Simulation summary

Task: estimate the r2SCAN result for Ba₇Cl₂F₁₂ (P6̄).
Answer: formation energy -4.0 eV/atom

Task: estimate the SevenNet-0 (machine-learned potential) result for copper replacing silver in AgAu₃ (Cmmm) (1/8 substitution).
Answer: substitutional energy 0.2 eV

Task: estimate the HSE06 result for LuNbSi (P4/nmm).
Answer: DOS near E_F (about ±0.4 eV) 0.628 states/eV per atom

Task: estimate the r²SCAN+rVV10 result for a (001)-oriented La₆P₂SbSe₃ surface (C2/m) (terminated by half a plane of Sb over La).
Answer: surface energy γ 1.2 J m-2

Task: estimate the r²SCAN+rVV10 result for Cs4PtP2 (R-3m).
Answer: number of 5p electrons per cesium atom in filled states 6.0, occupied Cs 5p band centre relative to the VBM -9.68 eV, number of 5d electrons per platinum atom in filled states 9.0, occupied Pt 5d band centre relative to the VBM -2.62 eV, number of 3p electrons per phosphorus atom in filled states 4.3 and occupied P 3p band centre relative to the VBM -1.49 eV

Q: What does PBEsol give for Ge2STe (R3m) (-1.5% biaxial strain in the (0001) plane)?
A: The min. optical phonon freq. at Γ (imag. as negative) is 74.69 cm⁻¹.

Q: What does r2SCAN give for PdPtRhSn (Pmmm)?
A: The V_zz(Sn) is 4.08 ×10²¹ V/m² and the Sn-site field-gradient asymmetry parameter is 0.11.

Task: estimate the PBEsol+DMFT at 600 K with a fixed double counting, paramagnetic result for BiIn₂V₉ (P3̄c1) (double counting: fixed, bands: pbesol, kelvin: 600).
Answer: E_g (DMFT, paramagnetic) 0.0 eV, DMFT mass enhancement 1.58, DMFT Sommerfeld coefficient per mole of formula units 81.2 mJ/(mol K²), maximum single-axis long-lived local moment of the paramagnetic phase from DMFT 0.62 μB and largest unscreened (instantaneous) local moment along one axis within DMFT 2.07 μB

Task: estimate the r2SCAN result for Co₇IrMnZr₃ (R3m).
Answer: g(E_F) 0.81 per eV per atom

Q: What does HSE06 give for beta-NaFeO2-type GeN₂Zn?
A: The N_v*K* (electrons, HSE06) is 1, the m_e* (HSE06, lightest direction) is 0.21 m_e, the maximum eigenvalue of the electron effective mass tensor at the HSE06 level is 0.24 m_e, the minimum vertical separation between the two lowest conduction bands near the CBM (HSE06) is 2.48 eV, the assured electron complexity factor (HSE06) is 1 and the assured m*_DOS,e (HSE06) is 0.22 m_e.

Task: estimate the r2SCAN result for Li4ZnNpO6 (C2).
Answer: Np spin moment magnitude (with SOC) 0.94 μB and total spin magnetic moment with spin-orbit coupling 0.95 μB per formula unit

Task: estimate the r2SCAN result for K₄Na₂O₆ (Pbca).
Answer: hole self-trapping energy 1.06 eV and ε_STH − ε_VBM 2.25 eV

Task: estimate the r²SCAN+DMFT at 600 K with a fixed double counting, paramagnetic result for Al₂Hf₆Ni (P6̄2m).
Answer: E_g (DMFT, paramagnetic) 0.0 eV, DMFT mass enhancement 1.01, DMFT Sommerfeld coefficient per mole of formula units 19.3 mJ/(mol K²), largest unscreened (instantaneous) local moment along one axis within DMFT 1.04 μB and maximum single-axis long-lived local moment of the paramagnetic phase from DMFT 0.04 μB

Q: What does r²SCAN+rVV10 give for a (010)-oriented S₂SeY₂ surface (Immm)?
A: The surface energy γ is 0.6 J m-2.

Q: What does B3LYP+SOC give for Br₃C₂N (P2₁/c) (under an applied pressure of 1.5 GPa)?
A: The calculated min. direct gap is 4.383 eV.

Q: What does r²SCAN+rVV10 give for C₄H₁₂N₆ (P2₁/c)?
A: The formation energy is 0.0 eV/atom.